Formula; Space group; Theory; Remark; Result
monoclinic Hg3Tl2S4; #15; LDA; -; "volume of the conventional unit cell 850.7 Å³; number of atoms in the cell 36"
monoclinic VTa2TiS8; #10; LDA; doubtful; "volume of the conventional unit cell 206.8 Å³; number of formula units Z 1"
ZnSiN2; R3m; MACE-MPA-0 (machine-learned potential); -; volume of the conventional unit cell (hexagonal axes, 12 atoms) 130.3 Å³
hexagonal RuWHfC; #187; PET-OMAD-S (machine-learned potential); -; "volume of the conventional unit cell 108.5 Å³; number of formula units Z 2"
LiPt2Be2; I4/mmm; r2SCAN; -; "volume of the conventional unit cell 138.7 Å³; number of formula units Z 2"
Nb3RuCN2; Immm; r2SCAN; -; "volume of the conventional unit cell 164.3 Å³; number of atoms in the cell 14"
hexagonal Nb4TaC5; #187; PBEsol; -; "volume of the conventional unit cell 113.4 Å³; number of formula units Z 1"
TiCoNiAl; Pmmm; MACE-MPA-0 (machine-learned potential); doubtful: it relaxed to a cell whose proportions differ from the given one's by over 8%; volume of the conventional unit cell (4 atoms) 50.45 Å³